DFT results

orthorhombic perovskite ZrPbO3 (Pbam, orthorhombic)
functional: r2SCAN meta-GGA
molar heat capacity at constant volume at 50 K: 28.0 J/(mol K)
molar heat capacity at constant volume at 100 K: 56.0 J/(mol K)
molar heat capacity at constant volume at 200 K: 89.5 J/(mol K)
molar heat capacity at constant volume at 298 K: 104.5 J/(mol K)
molar heat capacity at constant volume at 600 K: 118.5 J/(mol K)
molar heat capacity at constant volume at 1000 K: 122.5 J/(mol K)

CoNiZn2 (Cmmm)
functional: r2SCAN meta-GGA
energy above the ground-state hull: 76 meV per atom
cohesive energy E_c: 3.17 eV/atom
density of states at the Fermi level: 0.31 per eV per atom
unrenormalized Sommerfeld coefficient γ_0: 2.96 mJ/(mol K²)
D_calc: 8.77 g/cm3

PdBi intermetallic
functional: r2SCAN meta-GGA
reaction volume change ΔV/V_0 (elements → compound): -12.57 %
enthalpy of formation: -58.98 kJ/mol
energy with respect to the most stable combination of other phases: -14.74 kJ/mol
modulus of elasticity in tension: 72.000 GPa
bulk modulus: 99.2 GPa
G: 26.1 GPa

rhombohedral Nb6C3N (R3, rhombohedral)
functional: r2SCAN meta-GGA
energy above the ground-state hull: 42 meV per atom
cohesive energy E_c: 7.37 eV/atom
density of states at the Fermi level: 0.56 per eV per atom
unrenormalized Sommerfeld coefficient γ_0: 13.2 mJ/(mol K²)
D_calc: 7.84 g/cm3

melt-quenched amorphous Si–O (33.3 at.% Si and 66.7 at.% O)
functional: r2SCAN+rVV10
remark: a learned potential made the glass
vibrational entropy at 300 K: 1.66 k_B per atom
E_ZPE: 105 meV per atom

melt-quenched amorphous Al0.47Hf0.39Si0.14O1.765
functional: r2SCAN+rVV10
remark: a learned potential made the glass
vibrational entropy at 300 K: 1.94 k_B per atom
E_ZPE: 83.3 meV per atom

tetragonal Ni4Rh (I4/m, tetragonal)
functional: PBEsol+DMFT
γ: 52.30 mJ/(mol K²)

CaLaGaAl (F-43m)
functional: r2SCAN meta-GGA
energy above the ground-state hull: 119 meV per atom
cohesive energy E_c: 3.53 eV/atom
density of states at the Fermi level: 0.64 per eV per atom
unrenormalized Sommerfeld coefficient γ_0: 6.00 mJ/(mol K²)
D_calc: 4.36 g/cm3

(110)-oriented orthorhombic VBaS3 surface (C222_1, orthorhombic), 11.4 Å film
functional: PBEsol+DMFT
γ: 28.950 mJ/(mol K²)

CaFe2O4-type Y2SrO4
functional: r2SCAN, quasi-harmonic to first order, at constant pressure, with the electrons' part, if any
r2SCAN isobaric heat capacity at 300 K: 148.4 J/(mol K)

hexagonal Pd6Sr2Sb3 (P-62m, hexagonal)
functional: r2SCAN meta-GGA
energy above the ground-state hull: 58 meV per atom
cohesive energy E_c: 3.96 eV/atom
density of states at the Fermi level: 0.23 per eV per atom
unrenormalized Sommerfeld coefficient γ_0: 5.8 mJ/(mol K²)
D_calc: 8.07 g/cm3
ΔE_f with SOC: -0.693 eV/atom

stannite-type CdCu2SiTe4
functional: r2SCAN+rVV10, harmonic, at constant volume
isochoric heat capacity at 298 K from r2SCAN harmonic lattice dynamics: 189.6 J/(mol K)

(100)-oriented tetragonal Cr2GdSi2 surface (I4/mmm, tetragonal), 3.8 Å film
functional: PBEsol+DMFT
γ: 31.760 mJ/(mol K²)

trigonal MoMnTlO6 (P312, trigonal)
functional: r2SCAN+U
energy above the ground-state hull: 93 meV per atom
density of states at the Fermi level: 0.20 per eV per atom
unrenormalized Sommerfeld coefficient γ_0: 4.23 mJ/(mol K²)
D_calc: 6.74 g/cm3
ΔE_f with SOC: -1.594 eV/atom

tetragonal VTiO4 (I4_1md, tetragonal)
functional: PBEsol+DMFT
γ: 42.942 mJ/(mol K²)

hexagonal GaAgCu6 (P-6m2, hexagonal)
functional: r2SCAN meta-GGA
energy above the ground-state hull: 51 meV per atom
cohesive energy E_c: 3.64 eV/atom
density of states at the Fermi level: 0.24 per eV per atom
unrenormalized Sommerfeld coefficient γ_0: 4.56 mJ/(mol K²)
D_calc: 9.24 g/cm3

defect chalcopyrite Ga2CdTe4
functional: r2SCAN+rVV10
S_vib(50 K): 56.7 J/(mol K)
S_vib(100 K): 131.6 J/(mol K)
S_vib(200 K): 235.2 J/(mol K)
S_vib(298 K): 301.0 J/(mol K)
S_vib(600 K): 421.4 J/(mol K)
S_vib(1000 K): 509.6 J/(mol K)

monoclinic NpInNa2Se4 (P2/m, monoclinic)
functional: r2SCAN+rVV10
energy above the ground-state hull: 37 meV per atom
cohesive energy E_c: 3.92 eV/atom
density of states at the Fermi level: 0.14 per eV per atom
unrenormalized Sommerfeld coefficient γ_0: 2.56 mJ/(mol K²)
D_calc: 5.86 g/cm3
ΔE_f with SOC: -1.313 eV/atom

tetragonal Zn5CuTi2 (I4/mmm, tetragonal)
functional: r2SCAN meta-GGA
energy above the ground-state hull: 51 meV per atom
cohesive energy E_c: 2.77 eV/atom
density of states at the Fermi level: 0.35 per eV per atom
unrenormalized Sommerfeld coefficient γ_0: 6.56 mJ/(mol K²)
D_calc: 7.10 g/cm3

monoclinic CoSi (C2/m, monoclinic)
functional: r2SCAN+DMFT at 600 K with a fixed double counting, paramagnetic
PM-state E_gap (DMFT): 0.0 eV
mass enhancement m*/m from DFT+DMFT: 1.26
Sommerfeld coefficient γ per formula unit from DMFT: 2.5 mJ/(mol K²)
largest equal-time local moment ⟨m_z²⟩^(1/2) from dynamical mean-field theory (DMFT): 1.30 μB
largest long-lived local moment of the paramagnet along a single axis from dynamical mean-field theory: 0.09 μB
measured: CoSi (P213): Sommerfeld coefficient 1.3 mJ/(mol K²)

orthorhombic Cu3Ba2O5 (Immm, orthorhombic)
functional: r2SCAN meta-GGA
S_vib(50 K): 23 J/(mol K)
S_vib(100 K): 80 J/(mol K)
S_vib(200 K): 187 J/(mol K)
S_vib(298 K): 269 J/(mol K)
S_vib(600 K): 431 J/(mol K)
S_vib(1000 K): 555 J/(mol K)

La4Rh2Sn (Cc)
functional: r2SCAN meta-GGA
energy above the ground-state hull: 64 meV per atom
cohesive energy E_c: 5.01 eV/atom
density of states at the Fermi level: 0.67 per eV per atom
unrenormalized Sommerfeld coefficient γ_0: 11.06 mJ/(mol K²)
D_calc: 7.34 g/cm3
ΔE_f with SOC: -0.747 eV/atom

Sr2CuO2I (R-3m)
functional: r2SCAN meta-GGA
lowest zone-center optical phonon frequency (negative if imaginary): 53.75 cm⁻¹
average linear thermal expansion coefficient at 300 K: 11.32 ×10⁻⁶ K⁻¹
Gruneisen gamma at 300 K: 1.102
isobaric heat capacity C_p at T = 300 K: 134.22 J/(mol K)
entropy at 298.15 K: 199.20 J/(mol K)

Ti2Ir9Zn (P4/mmm)
functional: r2SCAN meta-GGA
energy above the ground-state hull: 55 meV per atom
cohesive energy E_c: 6.76 eV/atom
density of states at the Fermi level: 0.97 per eV per atom
unrenormalized Sommerfeld coefficient γ_0: 27.4 mJ/(mol K²)
D_calc: 18.4 g/cm3
ΔE_f with SOC: -0.510 eV/atom

hexagonal CoB (P-6m2, hexagonal), on the lattice of RuB
functional: PBEsol+DMFT
γ: 5.976 mJ/(mol K²)
measured: unstrained CoB (Pnma): Sommerfeld coefficient 0.66 mJ/(mol K²)

tetragonal Sn3AuPd4Ba2 (P-4m2, tetragonal)
functional: r2SCAN meta-GGA
energy above the ground-state hull: 37 meV per atom
cohesive energy E_c: 4.06 eV/atom
density of states at the Fermi level: 0.55 per eV per atom
unrenormalized Sommerfeld coefficient γ_0: 12.9 mJ/(mol K²)
D_calc: 8.63 g/cm3
ΔE_f with SOC: -0.687 eV/atom

tetragonal PdRh4Fe5 (P4/mmm, tetragonal)
functional: r2SCAN meta-GGA
energy above the ground-state hull: 34 meV per atom
cohesive energy E_c: 5.10 eV/atom
density of states at the Fermi level: 0.90 per eV per atom
unrenormalized Sommerfeld coefficient γ_0: 21.2 mJ/(mol K²)
D_calc: 9.80 g/cm3

orthorhombic Al3Pt5 (Pbam, orthorhombic)
functional: r2SCAN meta-GGA
S_vib(50 K): 37.6 J/(mol K)
S_vib(100 K): 104.8 J/(mol K)
S_vib(200 K): 210.4 J/(mol K)
S_vib(298 K): 281.6 J/(mol K)
S_vib(600 K): 416.0 J/(mol K)
S_vib(1000 K): 516.8 J/(mol K)

LiNi2Sn (Fm-3m)
functional: r2SCAN meta-GGA
energy above the ground-state hull: 20 meV per atom
cohesive energy E_c: 3.76 eV/atom
density of states at the Fermi level: 0.57 per eV per atom
unrenormalized Sommerfeld coefficient γ_0: 5.40 mJ/(mol K²)
D_calc: 7.69 g/cm3
ΔE_f with SOC: -0.221 eV/atom

tetragonal In2Pd5Y (I4/mmm, tetragonal)
functional: r2SCAN meta-GGA
energy above the ground-state hull: 21 meV per atom
cohesive energy E_c: 4.39 eV/atom
density of states at the Fermi level: 0.28 per eV per atom
unrenormalized Sommerfeld coefficient γ_0: 5.36 mJ/(mol K²)
D_calc: 10.17 g/cm3

hexagonal FeZr6As2 (P-62m, hexagonal)
functional: PBEsol+DMFT
γ: 30.969 mJ/(mol K²)

ZrHfO4 (Pmn2_1, orthorhombic)
functional: DFT (PBEsol)
lowest zone-center optical phonon frequency (negative if imaginary): 90.05 cm⁻¹
average linear thermal expansion coefficient at 300 K: 8.428 ×10⁻⁶ K⁻¹
Gruneisen gamma at 300 K: 2.034
isobaric heat capacity C_p at T = 300 K: 113.22 J/(mol K)
entropy at 298.15 K: 105.18 J/(mol K)